First-principles data

We ran r2SCAN + SOC on TiMn2Ir3 in No. 65 and found that its spin magnetisation is 1.22 T.

We ran r2SCAN + SOC on Mn3Pd12Sn in No. 123 and found that its spin magnetisation is 0.71 T.

When CsK2CrO4 in No. 121 is calculated with r2SCAN + SOC, the spin magnetisation is 0.07 T.